First-principles data

CSe2 [P42/mnm], at 2 GPa | LDA+SOC | calculated smallest valence-to-conduction band gap at the same k-point: 1.643 eV